According to r²SCAN+U, AgNiCo3O8 in C2/m has a calculated density of 5.25 g/cm3 and a formation energy ΔEcp relative to the most competing phases of 108 meV/atom.

At the DFT (PBEsol) level, Br₂CuH₄O₂ in C2/m (remark: not the ground state) shows a calculated density of 3.164 g/cm3, an average nearest-neighbour interatomic distance of 1.373 Å, a unit cell dimension a of 9.034 Å, a unit-cell edge length b of 8.287 Å, a lattice parameter c of 3.932 Å and a β angle of the conventional unit cell of 112.3 °.

At the DFT (r2SCAN) level, Cs2PtGe3 in P-62m shows a calculated density of 5.60 g/cm3, a formation energy ΔEcp relative to the most competing phases of 73 meV/atom and an atomization energy per atom of 3.41 eV/atom.

According to DFT (r2SCAN), N₂₄ReTa₃W₁₂ in P-31m has a calculated density of 12.32 g/cm3, a formation energy ΔEcp relative to the most competing phases of 3 meV/atom, an atomization energy per atom of 6.73 eV/atom and a total DOS at the Fermi energy of 0.12 per eV per atom.

According to r²SCAN+U, SrCo3Pd4O12 in Im-3 has a calculated density of 6.85 g/cm3.

At the DFT (r2SCAN) level, MgPtZn in Cmcm shows a calculated density of 10.10 g/cm3, an atomization energy per atom of 3.50 eV/atom and a total DOS at the Fermi energy of 0.272 per eV per atom.

According to DFT (r2SCAN), Cu₄PS₄Si in I-4 has a calculated density of 4.21 g/cm3, a formation energy ΔEcp relative to the most competing phases of 113 meV/atom, an atomization energy per atom of 3.89 eV/atom and a total DOS at the Fermi energy of 0.60 per eV per atom.

According to r²SCAN+rVV10, HgC₁₀N₂H₈Br₂ in Cmmm has a calculated density of 3.02 g/cm3.

At the r²SCAN+rVV10 level, amorphous SiAlON (38.3 at.% Si, 3.8 at.% Al, 9.3 at.% O and 48.7 at.% N) (remark: a learned potential made the glass) shows a mass density (ρ) of 2.960 g/cm3, a Young's modulus of 219.750 GPa, a mean cationic coordination number ⟨CN⟩ of 4.047, a mean bond length of 1.744 Å and a formation energy relative to the pure elements of -1.339 eV/atom.

In the lab, FeS2 (Pa-3) shows a cohesive energy of 1152.1 kJ/mol, or 3.9802 eV per atom (standard enthalpy of atomisation at 298 K). In the lab, FeS2 (pyrite, Pa-3) shows a density of 4.9 g/cm³ (mean specific gravity of gem material). According to r²SCAN+rVV10, FeS₂ (iron disulfide) in I-42d has a calculated density of 3.25 g/cm3, a formation energy ΔEcp relative to the most competing phases of 401 meV/atom, an atomization energy per atom of 3.86 eV/atom and a total DOS at the Fermi energy of 0.62 per eV per atom.

At the r²SCAN+rVV10 level, amorphous In64Sn36 oxide (remark: a learned potential made the glass) shows a mass density (ρ) of 6.727 g/cm3, a Young's modulus of 119.078 GPa, a mean cationic coordination number ⟨CN⟩ of 5.702, a mean bond length of 2.122 Å and a formation energy relative to the pure elements of -1.773 eV/atom.

At the r²SCAN+rVV10 level, La₄Ni₃Sb₈ in I-42m shows a calculated density of 7.35 g/cm3.

At the DFT (r2SCAN) level, PtRh₃Sc₄ in R-3m (remark: elastically unstable) shows a calculated density of 8.43 g/cm3.

At the DFT (r2SCAN) level, CeGa₂Ru in P2₁/m shows a calculated density of 8.57 g/cm3, a formation energy ΔEcp relative to the most competing phases of -15 meV/atom, an atomization energy per atom of 4.65 eV/atom and a total DOS at the Fermi energy of 0.55 per eV per atom.

At the DFT (r2SCAN) level, NiPdPt in Cmcm shows a calculated density of 14.4 g/cm3.

At the r²SCAN+rVV10 level, amorphous Hf59Si15Ta14Ti12 oxide (remark: a learned potential made the glass) shows a mass density (ρ) of 7.416 g/cm3, a Young's modulus of 123 GPa, a mean cationic coordination number ⟨CN⟩ of 5.77, a mean bond length of 2.015 Å and a formation energy relative to the pure elements of -3.44 eV/atom.

According to DFT (r2SCAN), CoSn₃Ti₅ in P6₃/mcm has a calculated density of 6.83 g/cm3.

According to r²SCAN+rVV10, amorphous Sb-Te-S (29 at.% Te and 24 at.% S, balance Sb) (remark: a learned potential made the glass) has a mass density (ρ) of 5.337 g/cm3, a Young's modulus of 22.722 GPa, an average number of nearest neighbors per atom of 2.613, a mean bond length of 2.744 Å and a formation energy relative to the pure elements of -0.061 eV/atom.

At the DFT (LDA) level, Au₃CuTi₄ in Pmm2 shows a calculated density of 11.62 g/cm3, a formation energy ΔEcp relative to the most competing phases of 55 meV/atom and a total DOS at the Fermi energy of 0.96 per eV per atom.

According to DFT (r2SCAN), AuIn₃Zr₄ in P4/mmm has a calculated density of 8.83 g/cm3, a formation energy ΔEcp relative to the most competing phases of 9 meV/atom, an atomization energy per atom of 4.64 eV/atom and a total DOS at the Fermi energy of 0.57 per eV per atom.

According to DFT (PBEsol), Al₂B₂CrMo in Amm2 has a calculated density of 5.72 g/cm3 and a total DOS at the Fermi energy of 0.29 per eV per atom.

At the DFT (PBEsol) level, TaMn in Pm-3m shows a calculated density of 14.14 g/cm3, a formation energy ΔEcp relative to the most competing phases of -46 meV/atom and a total DOS at the Fermi energy of 0.25 per eV per atom.

According to DFT (r2SCAN), LiS₈Sn₄ in F-43m has a calculated density of 4.14 g/cm3, a formation energy ΔEcp relative to the most competing phases of 20 meV/atom, an atomization energy per atom of 3.54 eV/atom and a total DOS at the Fermi energy of 0.22 per eV per atom.

At the DFT (r2SCAN) level, GeNb₂Si₇W₂ in P4mm shows a calculated density of 8.019 g/cm3, an average nearest-neighbour interatomic distance of 2.635 Å, a unit cell dimension a of 3.254 Å, a lattice parameter c of 16.09 Å and an avg. NN distance at the Nb site (10 neighbors) of 2.679 Å.

According to DFT (r2SCAN), CoPd₆Te in Fm-3m has a calculated density of 11.08 g/cm3, a formation energy ΔEcp relative to the most competing phases of 91 meV/atom, an atomization energy per atom of 4.02 eV/atom and a total DOS at the Fermi energy of 0.59 per eV per atom.

According to DFT (r2SCAN), NiZn8 in I4/mmm has a calculated density of 8.051 g/cm3, an average nearest-neighbour interatomic distance of 2.620 Å, a unit cell dimension a of 8.023 Å, a lattice parameter c of 3.728 Å and an avg. NN distance at the Zn site (12 neighbors) of 2.666 Å.

At the DFT (r2SCAN) level, AuFeLa₃ in C2/m shows a calculated density of 7.70 g/cm3.

According to DFT (r2SCAN), N₅Ti₃W in Cmmm has a calculated density of 7.23 g/cm3, an atomization energy per atom of 6.47 eV/atom and a total DOS at the Fermi energy of 0.31 per eV per atom.

At the r²SCAN+U level, Br₂Cs₃FFeI₃ in Pc shows a calculated density of 4.16 g/cm3.

According to DFT (r2SCAN), AsGa₂Sb in Pmn2₁ has a calculated density of 5.236 g/cm3 and an average nearest-neighbour interatomic distance of 2.509 Å.

According to DFT (r2SCAN), AsO₃Sc in R3m has a calculated density of 3.84 g/cm3, a formation energy ΔEcp relative to the most competing phases of 29 meV/atom and an atomization energy per atom of 5.62 eV/atom.

At the r²SCAN+U level, Ni₃O₁₄PdTl₄ in R-3m shows a calculated density of 9.13 g/cm3 and a formation energy ΔEcp relative to the most competing phases of 51 meV/atom.